Simulation summary

Zr2Ag3Au2 (Cmmm) | r2SCAN meta-GGA | states at the Fermi level: 0.62 per eV per atom
hexagonal SrPtSn (P-62m) | r2SCAN meta-GGA | permittivity at 633 nm (ε1): -1.6 | permittivity at 633 nm (ε2): 18
ZnGeF6 (R-3), (0001) surface, ending in half a plane of Zn over 3 F, from the bulk band edges | HSE06 hybrid DFT | surface electron affinity: 5.1 eV
MgAg5Zn (P4/mmm) | r2SCAN meta-GGA (remark: metallic, and in good metals electrons carry most of the heat) | bulk over shear modulus: 4.24 | longitudinal sound speed: 3.66 km/s | transverse sound speed: 1.55 km/s | mean sound speed: 1.75 km/s | Debye temperature: 199 K | minimum lattice thermal conductivity: 0.55 W/(m K)
Sc8Ni2Pt (C2/m) | r2SCAN meta-GGA | states at the Fermi level per eV per atom of its element (Sc 3d): 0.62 | states at the Fermi level per eV per atom of its element (Ni 3d): 0.27 | states at the Fermi level per eV per atom of its element (Pt 5d): 0.090
ZnCN2 (P63/mmc) | RPA@r2SCAN | energy of formation: 0.0 eV/atom
monoclinic Ac5U2S12 (C2/m) | r2SCAN+rVV10 | electrons per atom (filled shells, S 3p): 4.5 | band centre from the Fermi level (filled shells, S 3p): -2.63 eV
beta-AgI (P63mc) | HSE06 hybrid DFT | energy of formation: -0.4 eV/atom; vs experiment: formation enthalpy -64 kJ/mol (wurtzite)
rhombohedral Al3B2P3As2 (R3m), biaxial ε∥ = -0.75%, (0001) plane | HSE06 hybrid DFT | lowest optical phonon at the zone centre (negative if imaginary): 68.63 cm⁻¹
monoclinic SrGa2Si2O8 (P21/c), (010) slab, O (out of 3 O) termination above GaSiO2, 2 O (out of 3 O) and O, from the bulk band edges | HSE06 hybrid DFT | surface electron affinity: 3.1 eV
SrCuO2(O2) (P-1) | r2SCAN meta-GGA | rms displacement at 298 K (O, a): 0.108 Å | rms displacement at 298 K (O, b): 0.108 Å | rms displacement at 298 K (O, c): 0.122 Å
rhombohedral Ba2NF (R-3m), neutral Ba vacancy, Ba-rich growth conditions | r2SCAN meta-GGA | defect formation energy: 2.9 eV
tetragonal TiRu5Ga4 (P4/mmm) | r2SCAN meta-GGA | magnetisation: 0.042 T | spin polarisation at Fermi level: -7 %
Cr2Be17 (R-3m) | r2SCAN meta-GGA | net moment: 0.3 μB/atom
Mn3InC (Pm-3m) | r2SCAN meta-GGA | quadrupole coupling size (In): 44.5 MHz | highest NQR line (In): 7.41 MHz | field gradient Vzz (C): -0.49 ×10²¹ V/m² | field gradient's asymmetry (C): 0.00
monoclinic CoRh2Ge4 (C2/m) | r2SCAN meta-GGA | shear modulus: 58.9 GPa | Young's modulus: 153 GPa | Poisson ratio: 0.30 | density: 8.21 g/cm³ | hydrostatic bulk modulus: 124 GPa | universal anisotropy index: 1.1